formula & symmetry & theory & remark & result \\
\hline
Li₃Ag₂CrF₈ (lithium silver chromium fluoride) & R3̄m & PBE+U & another spin order may be lower & magnetic moment 3.00 μB/formula unit \\
CaTiO₃ (calcium titanium oxide) & Pnma & LDA & - & total magnetic moment 0.00 μB/formula unit \\
Pd-Ni compound PdNi₅ & Cmmm & r2SCAN+rVV10 & - & total spin moment per formula unit 4.16 μB \\
Fe₂AlGe (iron aluminum germanide) & Fm3̄m & PBEsol+SOC & - & magnetic moment 0.22 μB/formula unit \\
YMn₂AlC (yttrium manganese aluminum carbide) & Cmcm & r²SCAN & - & total spin moment per formula unit 0.00 μB \\
NaPuO(PO₄) & C2/c & r2SCAN+U & - & total spin moment 4.0 μB/formula unit \\
CsMg2BiTe & I4mm & r2SCAN+rVV10 & - & total magnetic moment 0.00 μB per formula unit \\
GaAlTeSe2 & Cc & r2SCAN+rVV10 & - & net magnetic moment 0.00 μB per formula unit \\
RbInH₂ (rubidium indium hydride) & I4₁/amd & r²SCAN & - & net magnetic moment 0.00 μB/formula unit \\
Hf-Co-Ga compound Hf₃Co₈Ga & R3m & r²SCAN & - & magnetic moment 9.29 μB per formula unit \\
Mg₄Ti₃O₁₀ (magnesium titanium oxide) & P1̄ & r²SCAN & - & net magnetic moment 0.00 μB/formula unit \\
CrMoC₂ (chromium molybdenum carbide) & R3̄m & PBE & another spin order may be lower & net magnetic moment per formula unit 1.69 μB \\
ScCrSbO₆ & Cc & r2SCAN+U & - & net magnetic moment 2.00 μB per formula unit \\
KCu₃Te₃ (potassium copper telluride) & R3̄ & HSE06 & - & magnetic moment 0.00 μB per formula unit \\
Cs₃Ba(AsO₄)₂ & C2/m & r²SCAN & - & magnetic moment per formula unit 1.00 μB \\
CoSi₂O₅ & C2/m & r2SCAN+U+rVV10 & the magnetic order is undecided & net magnetic moment per formula unit 0.00 μB \\